Computed values

Within DFT (r2SCAN), NaCaZrTaO₆ (#4) is found to have a formation energy of -3.26 eV per atom.

single-layer MoS₂ contacted by Pt(100) was studied in r2SCAN+rVV10, where its unrelaxed work of separation equals 1.70 J/m², its spacing equals 2.22 Å, its work function of the contact equals 5.82 eV and its change of vacuum level on adding the sheet equals -0.739 eV.

MgHfPt₂Al₂ (#164) was studied in DFT (r2SCAN), where its permittivity at 633 nm (ε1) equals 2.0 and its permittivity at 633 nm (ε2) equals 15.

YZnAl (#62) was studied in DFT (r2SCAN), where its elastic constant (C11) equals 122 GPa, its elastic constant (C12) equals 38.6 GPa, its elastic constant (C13) equals 47.3 GPa, its elastic constant (C22) equals 158 GPa, its elastic constant (C23) equals 45.0 GPa and its elastic constant (C33) equals 142 GPa.

Within DFT (r2SCAN), potassium tellurate (#139) is found to have a lowest optical phonon at the zone centre (negative if imaginary) of 136.9 cm⁻¹, a mean electronic relative permittivity of 3.265, a long-wavelength refractive index (mean over directions) of 1.807 and a birefringence (extraordinary less ordinary index) of -0.130.

C₃H₈AgN₅S₃ (#15) was studied in r2SCAN+rVV10, where its mean Bader charge (Ag) equals 0.40 e, its mean Bader charge (C) equals 0.88 e, its mean Bader charge (N) equals -1.32 e, its mean Bader charge (H) equals 0.47 e and its mean Bader charge (S) equals -0.07 e.

Cs2Al2O(AsO4)2 (P-1) was studied in DFT (r2SCAN), where its electron Frohlich coupling equals 3.69, its electron polaron binding equals 134 meV, its electron polaron mass equals 1.1 m_e and its mean longitudinal polar phonon equals 35 meV.

The (10-10) facet of TiVGeC (#186) was studied in DFT (r2SCAN), where its work function equals 4.01 eV.

Within PET-OMat-S (machine-learned potential), Ca₂La₂Ir (#123) is found to have a shear modulus (Hill average) of 18.77 GPa, a Young's modulus (Hill average) of 48.75 GPa, an elastic constant C11 of 88.55 GPa, an elastic constant C12 of 26.76 GPa, an elastic constant C13 of 21.00 GPa and an elastic constant C33 of 57.61 GPa.

YAu₃ (#59) was studied in hybrid DFT (HSE06), where its formation energy equals -0.72 eV per atom.

NbSeSCl2 (P-1) was studied in r2SCAN+rVV10, where its band centre from the valence band top (filled shells, Cl 3p) equals -3.59 eV.

An Al_Zn center in LN-type zinc metastannate (Δμ at the growth limit of lowest defect ΔHf) was studied in r2SCAN with HSE06 band edges (remark: further charges may be stable), where its formation energy with Fermi level at valence band top (charge +1) equals -2.67 eV.

C₁₄H₈O₂ (#14) was studied in r2SCAN+rVV10 shifted to the HSE06 gap, where its refractive index at long wavelengths equals 2.03, its electronic permittivity equals 4.12, its refractive index at 589 nm equals 2.21, its birefringence at long wavelengths equals 0.620, its birefringence at 589 nm equals 0.806 and its Abbe number equals 5.2.

Within r2SCAN+U+rVV10, V2OF7 (Cm) is found to have an elastic constant (C46) of 1.2 GPa.

Within r2SCAN+rVV10 with HSE06 band edges, a N_S center in Ga₂TeS₄ (#87) (remark: further charges may be stable) is found to have a zero phonon line (electron capture at charge 0) of 1.92 eV, a relaxation energy (electron capture at charge 0) of 0.42 eV, a mean phonon energy (electron capture at charge 0) of 41 meV, a lower bound on the Huang Rhys factor (electron capture at charge 0) of 10.2, a classical barrier to nonradiative capture (electron capture at charge 0) of 1.35 eV and an emission peak if radiative (electron capture at charge 0) of 1.50 eV.

An Inᵢ center in 2H-copper indium oxide (#194) was studied in hybrid DFT (HSE06) (remark: further charges may be stable), where its transition level above valence band (+2/+1) equals 0.31 eV and its transition level below conduction band (+2/+1) equals 1.37 eV.

PbCdMnCl₆ (#163) was studied in r2SCAN+U+rVV10, where its electrons per atom (filled shells, Pb 6s) equals 2.0, its band centre from the valence band top (filled shells, Pb 6s) equals -6.22 eV, its electrons per atom (filled shells, Pb 6p) equals 1.2, its electrons per atom (filled shells, Cd 4d) equals 10, its band centre from the valence band top (filled shells, Cd 4d) equals -7.23 eV and its electrons per atom (filled shells, Mn 3d) equals 5.2.

suolunite (Ca2Si2O5(OH)2·H2O) (Fdd2) was studied in diffusion Monte Carlo on cohesion (with LDA's fixed nodes), where its cohesive energy by diffusion Monte Carlo equals 5.26 eV per atom.

Within r2SCAN+rVV10 with HSE06 band edges, a Mg_Ga center in InGa₂Sb₃ (#9) (4a site, fractional coordinates 0.5, 0.25, 1.0, growth limit where the defect forms most readily) is found to have a formation energy with Fermi level at valence band top (charge 0) of 0.65 eV and a formation energy with Fermi level at valence band top (charge -1) of 0.67 eV.

Within DFT (r2SCAN), Sc2MgHfP4 (P2/m) is found to have a mean interband ε2 from 800 to 2500 nm of 9.5.

Within DFT (r2SCAN), Ni₃Bi₂S₂ (#166) is found to have a field gradient Vzz (Ni) of 1.10 ×10²¹ V/m², a field gradient's asymmetry (Ni) of 0.03, a quadrupole coupling size (Ni) of 4.30 MHz, a highest NQR line (Ni) of 2.15 MHz, a field gradient Vzz (S) of 0.20 ×10²¹ V/m² and a field gradient's asymmetry (S) of 0.00.

Sr₂In₂Se₅ (#46) was studied in DFT (r2SCAN), where its formation energy equals -1.38 eV per atom.

PdSeO3 (C2/m) was studied in r2SCAN+rVV10, where its elastic constant (C46) equals -5.4 GPa.

CaVSbO₆ (#163) was studied in DFT (r2SCAN), where its field gradient Vzz (O) equals 5.09 ×10²¹ V/m², its field gradient's asymmetry (O) equals 0.58, its quadrupole coupling size (O) equals 3.15 MHz and its highest NQR line (O) equals 0.892 MHz.

Within r2SCAN+rVV10, CsAgCaCl4 (P21/m) is found to have a formation energy of -2.04 eV per atom.

Within r2SCAN+rVV10, GeTaSe4 (P21) is found to have a density of 6.83 g/cm³ and a cohesive energy of 4.42 eV/atom.

Within hybrid DFT (HSE06), orthorhombic bismuth chromite is found to have a computed least direct gap of 3.55 eV, a density of 8.90 g/cm³ and an energy above competing phases of 43 meV/atom. Experimentally, BiCrO3 (perovskite, C2/c) has a density of 8.715 g/cm³ (from unit-cell volume).

KNa₂LiH₄ (#63) was studied in DFT (r2SCAN), where its quadrupole coupling size (Na) equals 0.122 MHz, its highest NQR line (Na) equals 0.063 MHz, its field gradient Vzz (Li) equals 0.074 ×10²¹ V/m², its field gradient's asymmetry (Li) equals 0.95, its quadrupole coupling size (Li) equals 0.072 MHz and its highest NQR line (Li) equals 0.041 MHz.

Within r2SCAN + spin-orbit coupling, holes in alpha-GeSe (Pnma) (remark: The undoped crystal's own electrons and holes change the coefficient by 10 μV/K or more up to 10¹⁸ per cm³ at 900 K, and the second set's often at heavier doping and lower temperature too. Those values hang on the gap, and on giving electrons and holes the same relaxation time. r2SCAN usually makes a gap too narrow. HSE06 gives these bands a gap of 1.34 eV) is found to have a highest power factor over relaxation time (with a coefficient of at least 100 microvolt per K, 300 K) of 11 ×10¹⁰ W/(m K² s).

Within r2SCAN+rVV10, Y6PtBi2 (P-62m) is found to have a field gradient Vzz (Bi) of -6.99 ×10²¹ V/m², a field gradient's asymmetry (Bi) of 0.00, a quadrupole coupling size (Bi) of 71.3 MHz and a highest NQR line (Bi) of 11.9 MHz.

The (10-10) facet of AgCuAl₂O₄ (#187) was studied in DFT (r2SCAN), where its surface energy equals 1.09 J/m².

TiAl(101) with a BaAg₂(011) overlayer was studied in r2SCAN+rVV10, where its work of separation equals 1.73 J/m², its shortest distance across equals 2.71 Å and its contact potential equals -2.09 eV.